Crystal; Space group; Theory; Remark; Formation enthalpy [eV atom⁻¹]
Fe2RuOsSr2Si4; C222; r2SCAN+rVV10; not the ground state; -0.45
AuAs2F12; P-1; r2SCAN+rVV10; -; -2.03
AmCm3(PO4)4; Cm; r²SCAN; -; -3.10
Ba3Si2As4; C2/c; r2SCAN+rVV10; -; -1.00
C14H16O5; P-1; r2SCAN+rVV10; -; -0.32
Sn2VO6; C2/m; GGA-PBEsol; -; -1.87
RhTe2 (rhodium ditelluride); Pnnm; vdW-DF-cx; -; -0.37
MnCa2O3Br; P4/nmm; optB86b-vdW; "not the ground state; doubtful: it includes the strain energy of another functional's geometry"; -2.58